DFT results

Calculations on CaCN₂ (calcium cyanamide) (Cmc2₁) with r²SCAN yield a conventional cell volume (16 atoms) of 184.5 Å³. Calculations on LiAlSi₂O₆ (C2/c) with vdW-DF-cx yield a unit cell volume of 394.0 Å³, a number of formula units Z of 4 and a volume per atom of 9.850 Å³. Calculations on Mg₄SeTe₃ (Pm) with GGA-PBEsol yield a cell volume of 251.4 Å³, a number of atoms in the cell of 8 and a volume per atom of 31.42 Å³. Calculations on TaAgInSn (Pmmm) with r²SCAN+SOC yield a volume of the conventional unit cell (Z = 1) of 78.71 Å³. Calculations on NaSnCl3 (R3c) with GGA-PBEsol yield a unit cell volume (hexagonal axes) of 844.8 Å³ and a number of atoms in the cell of 30. With r²SCAN, we obtain for Be₃AlPBi₂ (P6̄m2) a unit cell volume of 140.2 Å³ and a number of formula units Z of 1. Calculations on TiGa2 (P6/mmm) with GGA-PBEsol yield a conventional cell volume (Z = 1) of 45.80 Å³. Calculations on InB₂N₃ (Fmm2) with rVV10 yield a unit cell volume (Z = 4) of 272.4 Å³.